Simulation summary

Pt2Ti5Ta [P-4m2, no. 115] by DFT (PBEsol) => cell volume V 125.5 Å³, number of atoms in the cell 8, volume per atom 15.68 Å³
Ga2Pd3Sc [P-3m1, no. 164] by DFT (r2SCAN) => cell volume V 186.0 Å³, number of formula units Z 2
AlNiRuNb [I-4m2, no. 119] by r²SCAN-L => cell volume V 113.0 Å³, number of formula units Z 2
AlCr [Pm-3m, no. 221] by MACE-MPA-0 (machine-learned potential) => cell volume V 28.24 Å³, number of formula units Z 1
SnSiO4 [P-3m1] by DFT (PBE) => cell volume V 268.1 Å³, number of formula units Z 2
Mo2Ru2CoIrSi6 [Fmm2] by PET-OMAD-S (machine-learned potential) => cell volume V 717.8 Å³, number of formula units Z 4, volume per atom 14.95 Å³
PtMnF6 [R-3, no. 148] by DFT (PBE) => cell volume V (hexagonal axes, 24 atoms) 351.6 Å³
ordered Cd0.5Zn0.5O [Cmmm, no. 65] by MACE-MPA-0 (machine-learned potential) => cell volume V 245.2 Å³, number of atoms in the cell 16
ZnTe [F-43m, no. 216] by PET-OMAD-S (machine-learned potential) => cell volume V 224.1 Å³, number of atoms in the cell 8
B2 RuV by PET-OMat-S (machine-learned potential) => cell volume V 27.16 Å³, number of atoms in the cell 2
AuCu4In [F-43m] by SevenNet-0 (machine-learned potential) => cell volume V 345.8 Å³, number of formula units Z 4
CuSn2O3 [P21/m, no. 11] by r²SCAN+rVV10 => cell volume V (12 atoms) 203.8 Å³